Ag2ClBr (space group P4/nmm, no. 129) by GGA-PBE → unit cell volume 188.6 Å³, number of formula units Z 2
CuAu3 (space group Pm-3m, no. 221) by optB88-vdW → unit cell volume (4 atoms) 66.33 Å³, volume per atom 16.58 Å³
Ru3RhAl4 (space group Cmmm) by DFT-LDA → unit cell volume 207.1 Å³, number of formula units Z 2
NaHg2GaSe3S (space group Cm) by GGA-PBEsol → unit cell volume (Z = 2) 427.7 Å³
Al3Fe4Mn (space group P4/mmm, no. 123) by HISS (remark: doubtful: it relaxed to a cell whose proportions differ from the given one's by over 8%) → unit cell volume 111.9 Å³, number of formula units Z 1
Ga3Hf2C4 (space group P6_3/mmc, no. 194) by DFT-LDA → unit cell volume (18 atoms) 211.1 Å³
KrF3 (space group P2_1/c, no. 14) by rVV10 → unit cell volume 262.2 Å³, number of formula units Z 4
TlGd2N (space group P6_3/mmc, no. 194) by r2SCAN meta-GGA → unit cell volume (Z = 2) 177.4 Å³
rock-salt TiN (space group Fm-3m, no. 225) by r2SCAN meta-GGA → unit cell volume (Z = 4) 76.27 Å³
K2SeS4 (space group C2) by HSE06+D3 → unit cell volume 1665 Å³, number of atoms in the cell 56, volume per atom 29.73 Å³
PbZrCdO5 (space group P-1, no. 2) by r2SCAN meta-GGA → unit cell volume (16 atoms) 222.4 Å³
CuRh2ScB (space group P4/mmm, no. 123) by r2SCAN meta-GGA → unit cell volume (5 atoms) 67.54 Å³
mackinawite (FeS) (space group P4/nmm, no. 129) by rVV10 → unit cell volume (Z = 2) 65.57 Å³, volume per atom 16.39 Å³
Y2S2Te (space group P-3m1, no. 164) by HSE06 hybrid DFT → unit cell volume (Z = 1) 131.8 Å³
NiCo2W (space group I-4m2, no. 119) by SevenNet-0 (machine-learned potential) → unit cell volume (8 atoms) 94.56 Å³
Ga2Mg6N (space group Fm-3m, no. 225) by SCAN+rVV10 → unit cell volume (36 atoms) 626.6 Å³
Zn2MgO3 (space group I-4m2, no. 119) by PET-OMat-S (machine-learned potential) → unit cell volume 148.1 Å³, number of atoms in the cell 12, volume per atom 12.34 Å³
MgZnO2 (space group P3m1) by MACE-MPA-0 (machine-learned potential) → unit cell volume (8 atoms) 98.19 Å³
FeRuBi2O6 (space group R-3m, no. 166) by r2SCAN meta-GGA → unit cell volume (hexagonal axes, Z = 3) 386.8 Å³, volume per atom 12.89 Å³
AuKS (space group Cmcm, no. 63) by GGA-PBEsol → unit cell volume (Z = 4) 322.8 Å³, volume per atom 26.90 Å³
Ni2Nb (space group I4/mmm, no. 139) by MS-PBEl → unit cell volume 77.70 Å³, number of formula units Z 2
Ti2WHfSi4 (space group Pmm2, no. 25) by vdW-DF3-opt2 → unit cell volume (8 atoms) 124.1 Å³, volume per atom 15.51 Å³
NH4CoPO4·H2O (space group Pnma) by r2SCAN+U+rVV10 → unit cell volume 463.1 Å³, number of formula units Z 4, volume per atom 8.270 Å³
PdCo2Mn (space group P3m1, no. 156) by GGA-PBEsol → unit cell volume 49.25 Å³, number of atoms in the cell 4